Computed values

At the r²SCAN+U+rVV10 level, Cu2GeO4 (space group I4_1/a) shows an altermagnetic (AM) stabilisation energy ΔE = min(E_non-AM) − min(E_AM) of -1.0 meV per magnetic atom.